First-principles data

We ran r²SCAN+rVV10 on MgHgSe2 (Pmn21) and found that its total magnetic moment per atom is 0.00 μB/atom.
When Sr₂P₂O₇ (C2/m) is calculated with r2SCAN, the lowest zone-center optical phonon frequency (negative if imaginary) is 51.61 cm^-1, the average high-frequency dielectric constant is 2.567 and the directionally averaged long-wavelength refractive index is 1.602.
When MgPdAuZn (Pmmm) is calculated with r2SCAN, the unscreened Drude ħω_p is 8.02 eV, the minimum unscreened plasma energy over polarizations is 7.52 eV, the localized surface plasmon resonance quality factor −ε1/ε2 at 633 nm is 0.99, the solar-weighted absorptance of an optically thick sample is 22 %, the T_lum (film thickness 10 nm) is 38 % and the width of the hyperbolic region is 0.00 eV.
When the (2 1 1) facet of Pt₈Te (I4/mmm) is calculated with r²SCAN+rVV10, the work function φ is 5.16 eV.
We ran r2SCAN on SrCaSi (P6̄2m) and found that its magnitude of CQ(Ca) is 1.43 MHz and its highest Ca NQR frequency is 0.304 MHz.
We ran r2SCAN on Ca₉Ge₃N₂ (P3̄m1) and found that its Ca 3d PDOS at EF (states/eV/Ca atom) is 0.23, its Ge 4s PDOS at EF (states/eV/Ge atom) is 0.005, its Ge 4p PDOS at EF (states/eV/Ge atom) is 1.27 and its N 2p PDOS at EF (states/eV/N atom) is 0.049.
We ran MEAM (force field) on MnFeCo (Cmmm) (1 + 1 superlattice) and found that its cell volume per atom is 11.6 Å³/atom.
When La₆NiRhIn₂ (P1̄) is calculated with r2SCAN, the shear modulus of elasticity is 10.3 GPa, the Young modulus is 28.7 GPa, the Poisson's ratio σ is 0.39, the ρ is 6.30 g/cm³ and the bulk modulus of elasticity is 44.1 GPa.
When SrLa₃Ni₈ (R3m) is calculated with r2SCAN, the CIE L* is 78, the a* value is 1, the color parameter b* is -3 and the chroma C* is 3.
We ran r2SCAN on Ba3Sn2O7 (I4/mmm) and found that its calculated min. direct gap is 2.95 eV.
We ran HSE06 on PtSc6Se5 (C2/m) and found that its calculated band gap with SOC is 0.00 eV.
We ran r2SCAN on Pd8AuBi2 (C2/m) and found that its mean Bader atomic volume of palladium is 16.4 Å3, its mean Bader atomic volume of gold is 18.2 Å3 and its mean Bader atomic volume of bismuth is 19.4 Å3.
When Ag₅Al₃ (P1̄) is calculated with r2SCAN, the CIE L* is 88, the a* value is 0.00, the color parameter b* is 1 and the chroma C* is 1.
We ran PBEsol+DMFT at 600 K on CrTh₂N₄ (I4/mmm) and found that its spectral weight on magnetic ions normalised to the total at the poorer edge of the DMFT energy gap, assigned 0 if there is no gap or a broad band sets it is 0.00 %.
When CaAl₂As₂O₇ (R32) (at 600 K) is calculated with r2SCAN, the median free path of the heat carriers is 10 nm, the v_median of heat-carrying phonons is 3.1 km/s and the median phonon lifetime (heat-carrying modes) is 3.0 ps.
We ran r2SCAN on Rb₂Ag(CO₃)₂ (C2/m) and found that its mean atoms-in-molecules (AIM) charge on Rb is 0.89 e, its mean atoms-in-molecules (AIM) charge on Ag is 0.98 e, its mean atoms-in-molecules (AIM) charge on C is 2.33 e and its mean atoms-in-molecules (AIM) charge on O is -1.24 e.
When Sr3GeO5 (P4/ncc) is calculated with r2SCAN, the bulk-to-shear modulus ratio is 1.26, the longitudinal sound velocity vL is 4.72 km/s, the transverse sound velocity is 2.93 km/s, the Debye velocity is 3.23 km/s, the θ_Debye is 386 K and the minimum phonon thermal conductivity is 0.95 W/m-K.
When Hf3ZrO8 (I-42m) (+2% biaxial strain in the (001) plane) is calculated with vdW-DF-cx, the calculated direct band gap is 4.026 eV.
We ran r2SCAN on La₂Pd₃PtZn₄ (P4̄m2) and found that its D(EF) is 0.48 per eV per atom.
When In2PSb (I-42d) is calculated with HSE06, the cell volume per atom is 30.0 Å³/atom.
When BeMg₃S₂Te₂ (R3m) is calculated with optB88-vdW, the enthalpy of formation is -1.14 eV atom⁻¹.
We ran r2SCAN on ScHfGaGe3 (Amm2) and found that its stiffness matrix element C11 is 206 GPa, its stiffness matrix element C12 is 86.7 GPa, its stiffness matrix element C13 is 50.1 GPa, its stiffness matrix element C22 is 191 GPa, its stiffness matrix element C23 is 58.9 GPa and its stiffness matrix element C33 is 141 GPa.
We ran r²SCAN+rVV10 on a-S-Ge-Te-Se (32 at.% Ge, 18 at.% Te and 12 at.% Se, balance S) (remark: a learned potential made the glass) and found that its average Born effective charge of Ge is 2.46 e, its average Born effective charge of S is -1.58 e, its average Born effective charge of Se is -1.22 e and its average Born effective charge of Te is -0.30 e.
We ran r2SCAN on Co₃SnTe₅ (P2/m) and found that its enthalpy of formation is -0.15 eV atom⁻¹.